Within BLYP, tetragonal Sr8CoIrAu2 (I4/mmm) is found to have a magnetic moment per formula unit of 0.37 μB.
monoclinic Th5B2C2 (P2/m) was studied in r2SCAN, where its total spin moment per formula unit equals 0.00 μB.